Calculations on monoclinic Ba2CoO3 (barium cobalt oxide) (C2/c, no. 15) with r2SCAN+U yield a unit-cell volume of 454.8 Å³ and a number of atoms in the cell of 24.
With DFT-r2SCAN, we obtain for cubic Zr3AlC (zirconium aluminum carbide) (Pm-3m, no. 221) a unit-cell volume (Z = 1) of 92.24 Å³.
With DFT-r2SCAN, we obtain for hexagonal RbNaSm2O4 (rubidium sodium samarium oxide) (P6_3/mmc, no. 194) a unit-cell volume of 262.6 Å³ and a number of formula units Z of 2.
Calculations on triclinic GeVO(PO4) (P-1, no. 2) with r2SCAN+U yield a unit-cell volume (16 atoms) of 199.5 Å³ and a volume per atom of 12.47 Å³.
Calculations on rhombohedral SrCu2Zn intermetallic (R-3m, no. 166) with SevenNet-l3i5 (machine-learned potential) yield a unit-cell volume (hexagonal axes) of 254.3 Å³ and a number of formula units Z of 3.
Calculations on defect antifluorite Li6CoO4 with r2SCAN+U yield a unit-cell volume (22 atoms) of 195.4 Å³.
Calculations on triclinic Cu7MgRh6O14 (copper magnesium rhodium oxide) (P-1, no. 2) with DFT-r2SCAN yield a unit-cell volume of 328.2 Å³, a number of atoms in the cell of 28 and a volume per atom of 11.72 Å³.
With DFT-r2SCAN, we obtain for rhombohedral NaScSeS (R3m, no. 160) a unit-cell volume (hexagonal axes) of 258.0 Å³, a number of atoms in the cell of 12 and a volume per atom of 21.50 Å³.
Calculations on orthorhombic SrTiO3 (strontium titanate) (Imma, no. 74) with DFT (LDA) yield a unit-cell volume (20 atoms) of 230.1 Å³.
Calculations on Li3La3Pd2PtSi3 (Imm2) with DFT-r2SCAN yield a unit-cell volume (Z = 2) of 458.5 Å³.
Calculations on tetragonal Li6NCl3 (I4/m, no. 87) with DFT-PBE yield a unit-cell volume (Z = 2) of 315.9 Å³ and a volume per atom of 15.79 Å³.
With DFT-PBEsol, we obtain for rhombohedral Cs4AsI (R-3m, no. 166) a unit-cell volume (hexagonal axes) of 1007 Å³, a number of atoms in the cell of 18 and a volume per atom of 55.93 Å³.